| compound | space group | functional | density of states within about 0.4 eV of the Fermi level [states/eV per atom] | spin polarisation near the Fermi level [%] | largest spin moment on one atom [μB] |
|---|---|---|---|---|---|
| TiVPd8 | P4/m | MS-PBEl | 0.883 | 10.18 | 1.641 |